Simulation summary

Formula	Symmetry	System	Theory	Remark	Result
LiLa(CO3)2	C2/c	(10-1) surface	r2SCAN	-	surface energy γ 0.46 J/m^2
Sn7Ge4Si	P3m1, no. 156	-	GFN1-xTB (tight binding)	without LO-TO splitting	highest phonon wavenumber at q = 0 (without LO–TO splitting) 266 cm-1